Calculated properties

Cd2Ba4Sb3P in Cm, monoclinic | PET-MAD-S 1.6 (machine-learned potential) | mean atomic volume: 36 Å3/atom
DyCeS3 in Pnma, orthorhombic | r²SCAN (remark: 4f levels left out; 4f moments left out) | band-gap shift per unit pressure: -74.2 meV/GPa | calculated dE_g/d ln V: 5.77 eV | calculated V(∂Eg^dir/∂V): 1.86 eV | logarithmic volume derivative of the magnetic moment: 0.16 | incompressibility K: 77.8 GPa
In7Ag2La3 in R-3m, rhombohedral | r²SCAN | unscreened free-carrier plasma energy ħω_p: 3.31 eV | smallest principal Drude plasma energy ħω_p: 2.96 eV | lowest plasmon energy ħω_pl: 11.36 eV | localized surface plasmon resonance quality factor −ε1/ε2 at 633 nm: 0.11 | solar absorptance αs (opaque): 38 % | luminous transmittance of a 10 nm thick film: 17 %
SrNa2Br2Cl2 in C2/m, monoclinic | r2SCAN+rVV10 | size of the Sr NMR quadrupolar coupling CQ: 26.6 MHz | highest ν_NQR(Sr): 4.24 MHz | principal component of the electric field gradient at the bromine site: 5.88 ×10²¹ V/m² | asymmetry parameter of the electric field gradient at Br: 0.05 | size of the Br NMR quadrupolar coupling CQ: 43.9 MHz | highest ν_NQR(Br): 21.9 MHz
MgPt5 in P4/mmm, tetragonal | OFR2 | E_form: -0.3 eV atom⁻¹
Ta2Si/Si(111), with Ge segregated at the interface | r2SCAN with HSE06 band edges (remark: this method failed its lab check) | n-type Schottky barrier height: 0.52 eV | p-type Schottky barrier height: 0.60 eV
hexagonal GaN(11-20)/cubic GaP(100) | r2SCAN+rVV10 | interface separation energy: 1.76 J m-2 | shortest film–substrate distance: 1.93 Å | interface dipole barrier: 0.50 eV
MoTiSi in Pnma, orthorhombic, vanadium-on-Mo substitution, 1-in-8 replacement | MACE-MPA-0 (machine-learned potential) | ΔE_sub: 0.0 eV
AlCuHf2 in P4/mmm, tetragonal | r²SCAN | calculated band gap: 0.0 eV
In5Ga2As7 in P1, neutral Ga vacancy (site 2 of 2), 28-atom cell | HSE06 | calculated largest Eg near the Fermi energy: 0.392 eV | calculated HOMO-LUMO gap: 0.000 eV
GeP in Cmc21 | r2SCAN+rVV10 | minimum germanium–phosphorus bond distance d_min: 2.33 Å
AlFe3NbHf in R3m, rhombohedral, double counting: fixed, bands: r2scan, kelvin: 600 | r2SCAN+DMFT at 600 K with a fixed double counting | magnetic-ion share of the DMFT DOS at the gap edge where that share is smaller (0 if gapless or if a wide band sets the gap): 0.00 %
InAuRh2Sc4 in R-3m, rhombohedral | r²SCAN | Sc 3d PDOS at EF (states/eV/Sc atom): 0.63 | Rh 4d PDOS at EF (states/eV/Rh atom): 0.57 | Au 5d PDOS at EF (states/eV/Au atom): 0.17 | In 5s PDOS at EF (states/eV/In atom): 0.042 | In 5p PDOS at EF (states/eV/In atom): 0.68
SrAgIn2Ge in I4mm | r²SCAN (remark: without LO-TO splitting) | highest Γ-point phonon frequency: 198 cm-1
CrCoAgF6 in P-31c, trigonal | r2SCAN+U | total magnetic moment per atom: 0.7 Bohr magnetons per atom
K3Cu2O4 in Cmcm | r²SCAN (remark: without LO-TO splitting) | highest Γ-point phonon frequency: 644 cm-1